First-principles data

1. MgNi2In2 in P21/m, monoclinic: r²SCAN unit-cell volume (10 atoms) 171.7 Å³
2. HfNb2Sn in P42/mmc, tetragonal: GGA-PBEsol unit-cell volume (8 atoms) 152.6 Å³
3. InGaBAlSb4 in Pm: r²SCAN cell volume 221.4 Å³, number of atoms in the cell 8, volume per atom 27.67 Å³
4. In2GaAl3Sb6 in P-4m2: r²SCAN unit cell volume (12 atoms) 373.8 Å³
5. BaSr2PbF8 in I4/mmm, tetragonal: r²SCAN volume of the conventional unit cell (Z = 2) 416.2 Å³
6. Ba3CaTe2Se2 in Pm, monoclinic: PET-MAD-S 1.6 (machine-learned potential) unit cell volume 297.2 Å³, number of atoms in the cell 8
7. RhNi7 in Fm-3m, cubic: r²SCAN unit-cell volume 353.6 Å³, number of atoms in the cell 32
8. BePb2SSe2 in P-3m1, trigonal: r²SCAN unit cell volume (Z = 1) 139.5 Å³
9. Mg2HgTe3 in Imm2, orthorhombic: r2SCAN+rVV10 cell volume V (12 atoms) 405.7 Å³, volume per atom 33.81 Å³
10. Sr2TiNbO6 in P4/mmm, tetragonal: MACE-MPA-0 (machine-learned potential) conventional cell volume 129.9 Å³, number of atoms in the cell 10
11. SrCa3Rh6Mg2 in R3m, rhombohedral: PET-OMat-S (machine-learned potential) conventional cell volume (hexagonal axes) 698.6 Å³, number of formula units Z 3, volume per atom 19.41 Å³
12. TbInO3 in P63cm, hexagonal: r2SCAN+D3 unit cell volume (30 atoms) 420.3 Å³
13. CuC2N2Te2 in C2/m, monoclinic: DFT-LDA volume of the unit cell 273.4 Å³, number of atoms in the cell 14
14. YScAl2O6 in R-3, rhombohedral: mBEEF volume of the conventional unit cell (hexagonal axes) 354.2 Å³, number of atoms in the cell 30, volume per atom 11.81 Å³
15. AuSbO2 in P1: r2SCAN+rVV10 unit cell volume (72 atoms) 1012 Å³
16. NiTiO3 in R32, rhombohedral: SevenNet-l3i5 (machine-learned potential) (remark: not the ground state) unit cell volume (hexagonal axes, Z = 12) 618.2 Å³, volume per atom 10.30 Å³
17. Y3LiAl2 in P4/mmm: HSE unit cell volume 145.1 Å³, number of atoms in the cell 6
18. InGaAl2Se6 in P-3m1: GGA-PBEsol volume of the unit cell 234.9 Å³, number of formula units Z 1
19. orthorhombic BiFeO3: r²SCAN (remark: not the ground state) volume of the conventional unit cell 241.8 Å³, number of atoms in the cell 20
20. AlAs in P63mc, hexagonal: MACE-MPA-0 (machine-learned potential) cell volume 74.20 Å³, number of atoms in the cell 4, volume per atom 18.55 Å³
21. rock-salt EuSe: r2SCANh unit cell volume 235.6 Å³, number of atoms in the cell 8
22. LiMgPdSn in P4222, tetragonal: r²SCAN unit cell volume 274.5 Å³, number of formula units Z 4, volume per atom 17.15 Å³
23. TaFe2 in P63/mmc: GGA-PBE cell volume V (12 atoms) 156.7 Å³, volume per atom 13.06 Å³
24. RbB3S5 in P1, triclinic: r²SCAN volume of the conventional unit cell (Z = 1) 198.3 Å³, volume per atom 22.04 Å³
25. Li2GaAlO4 in C2/m, monoclinic: GGA-PBE cell volume 139.7 Å³, number of atoms in the cell 16
26. MnTa2W2Cr in C2/m, monoclinic: r²SCAN (remark: doubtful) volume of the conventional unit cell (Z = 2) 187.1 Å³
27. FeRh2Zn in Fm-3m, cubic: r²SCAN unit cell volume 212.0 Å³, number of formula units Z 4, volume per atom 13.25 Å³
28. TiAl4 in R-3m: optB88-vdW unit cell volume (hexagonal axes) 252.3 Å³, number of atoms in the cell 15
29. Ba2SnSb2 in C2/m: PET-MAD-S 1.6 (machine-learned potential) cell volume V 361.2 Å³, number of formula units Z 2
30. Ba3Sb2O3 in R-3, rhombohedral: r²SCAN cell volume V (hexagonal axes, 48 atoms) 1534 Å³
31. B20 FeSi: GGA-PBEsol cell volume V (Z = 4) 85.54 Å³
32. FeTeS in Pmn21, orthorhombic: r²SCAN unit cell volume 103.6 Å³, number of atoms in the cell 6